tetragonal Lu2FeGaC in P4/mmm, tetragonal by HSE06 => calculated band gap 0.0 eV
tetragonal TiNb2Sb in P42/mmc, tetragonal by r2SCAN => volume 18 Å³ per atom